First-principles data

formula  symmetry  theory  remark  result
orthorhombic UBN  Cmcm, No. 63  DFT (r2SCAN)  -  site magnetic moment (max.) 1.51 μ_B; magnetisation μ_0M 0.00 T; magnitude of the spin polarization at the Fermi level 0.00 %; E(lowest non-FM order) − E(FM) -46 meV per magnetic atom
trigonal FeAs2O6  P-31m, No. 162  r²SCAN+U  -  site magnetic moment (max.) 3.55 μ_B; magnetisation μ_0M 0.00 T; E(lowest non-FM order) − E(FM) -4 meV per magnetic atom
tetragonal Ti3Te2  I4/mmm, No. 139  DFT (r2SCAN)  -  site magnetic moment (max.) 0.97 μ_B; magnetisation μ_0M 0.00 T; magnitude of the spin polarization at the Fermi level 0.00 %; E(lowest non-FM order) − E(FM) -52.2 meV per magnetic atom
tetragonal Zn2Ga3MoO8  P4_322, No. 95  DFT (r2SCAN)  -  site magnetic moment (max.) 1.23 μ_B; magnetisation μ_0M 0.00 T
glaserite-type Rb3NaRu2O8  -  DFT (r2SCAN)  -  site magnetic moment (max.) 0.78 μ_B; magnetisation μ_0M 0.00 T; E(lowest non-FM order) − E(FM) -5 meV per magnetic atom
Co2O3  C2/m  r²SCAN+U  -  site magnetic moment (max.) 2.75 μ_B; magnetisation μ_0M 0.00 T; E(lowest non-FM order) − E(FM) -148 meV per magnetic atom
monoclinic NiW2O6  P2_1/c, No. 14  DFT (r2SCAN)  -  site magnetic moment (max.) 1.58 μ_B; magnetisation μ_0M 0.00 T; E(lowest non-FM order) − E(FM) -25 meV per magnetic atom
monoclinic FeBe2B2  C2/m, No. 12  DFT (r2SCAN)  -  site magnetic moment (max.) 1.38 μ_B; magnetisation μ_0M 0.00 T; magnitude of the spin polarization at the Fermi level 0.00 %; E(lowest non-FM order) − E(FM) -33.7 meV per magnetic atom
orthorhombic DyThNi4  Pmmm, No. 47  DFT (r2SCAN)  4f moments left out; the magnetic order is undecided  site magnetic moment (max.) 0.26 μ_B; magnetisation μ_0M 0.00 T; magnitude of the spin polarization at the Fermi level 0.00 %; E(lowest non-FM order) − E(FM) -2 meV per magnetic atom
K2CuMn2(SH)S3  Aem2  DFT (r2SCAN)  -  site magnetic moment (max.) 4.01 μ_B; magnetisation μ_0M 0.00 T; E(lowest non-FM order) − E(FM) -153 meV per magnetic atom
LaTiS3  Pnma  DFT (r2SCAN)  -  site magnetic moment (max.) 0.68 μ_B; magnetisation μ_0M 0.00 T; E(lowest non-FM order) − E(FM) -13 meV per magnetic atom
rhombohedral CaLa2Co  R3m, No. 160  DFT (r2SCAN)  the magnetic order is undecided  site magnetic moment (max.) 0.08 μ_B; magnetisation μ_0M 0.03 T; magnitude of the spin polarization at the Fermi level 2 %
trigonal RbSr2GdSn12O16  P3, No. 143  r²SCANh  the magnetic order is undecided  site magnetic moment (max.) 6.91 μ_B; magnetisation μ_0M 0.14 T; E(lowest non-FM order) − E(FM) 0.0 meV per magnetic atom
rhombohedral Hf2Os3Ge  R-3m, No. 166  DFT (r2SCAN)  -  site magnetic moment (max.) 0.38 μ_B; magnetisation μ_0M 0.00 T; magnitude of the spin polarization at the Fermi level 0.00 %; E(lowest non-FM order) − E(FM) -5 meV per magnetic atom
orthorhombic MnPt2Be2  Immm, No. 71  DFT (r2SCAN)  -  site magnetic moment (max.) 4.07 μ_B; magnetisation μ_0M 0.00 T; magnitude of the spin polarization at the Fermi level 0.00 %; E(lowest non-FM order) − E(FM) -92 meV per magnetic atom
orthorhombic CePt2Au3  Imm2, No. 44  DFT (r2SCAN)  the magnetic order is undecided  site magnetic moment (max.) 0.91 μ_B; magnetisation μ_0M 0.00 T; magnitude of the spin polarization at the Fermi level 0.00 %
Ba3HgMn4(SO4)8  P1  r²SCAN+U  -  site magnetic moment (max.) 4.29 μ_B; magnetisation μ_0M 0.17 T
monoclinic V4O9  C2/c, No. 15  r²SCAN+U  the magnetic order is undecided  site magnetic moment (max.) 0.81 μ_B; magnetisation μ_0M 0.18 T; E(lowest non-FM order) − E(FM) 0.0 meV per magnetic atom
rhombohedral VRh3Bi12  R-3, No. 148  r²SCAN+rVV10  -  site magnetic moment (max.) 2.15 μ_B; magnetisation μ_0M 0.00 T; magnitude of the spin polarization at the Fermi level 0.00 %; E(lowest non-FM order) − E(FM) -18 meV per magnetic atom
monoclinic NaFeGa4O8  Pm, No. 6  r²SCAN+U  -  site magnetic moment (max.) 3.97 μ_B; magnetisation μ_0M 0.00 T; E(lowest non-FM order) − E(FM) -148 meV per magnetic atom
cubic Fe13Si3  Pm-3m, No. 221  DFT (r2SCAN)  -  site magnetic moment (max.) 2.85 μ_B; magnetisation μ_0M 2.01 T; magnitude of the spin polarization at the Fermi level 48 %; E(lowest non-FM order) − E(FM) 94 meV per magnetic atom
NiCrTiS4  Imma  DFT (r2SCAN)  -  site magnetic moment (max.) 2.70 μ_B; magnetisation μ_0M 0.19 T; magnitude of the spin polarization at the Fermi level 76 %; E(lowest non-FM order) − E(FM) 12 meV per magnetic atom
orthorhombic Be11NiSe12  Fdd2, No. 43  HSEsol  -  site magnetic moment (max.) 1.41 μ_B; magnetisation μ_0M 0.00 T
tetragonal Sr2CoO4  I4/mmm, No. 139  DFT (r2SCAN)  the magnetic order is undecided  site magnetic moment (max.) 1.69 μ_B; magnetisation μ_0M 0.26 T; magnitude of the spin polarization at the Fermi level 66 %; E(lowest non-FM order) − E(FM) 0.0 meV per magnetic atom